First-principles data

compound, symmetry, case, functional, remark, work function [eV]
Dy2RuB6, Pbam, "(041) facet, terminated by B over 2 B", DFT (r2SCAN), -, 3.79
AuAg, Pmma, "(001) surface, 10.0 Å film", DFT-PBEsol, doubtful, 5.01
CuMnTe4, P2/m, "(001) facet, terminated by half a plane of Cu over Te", r2SCAN+rVV10, -, 5.21
La2Zn6Ge3, P-62m, "(11-21) facet, terminated by Zn over Ge", DFT (r2SCAN), -, 4.20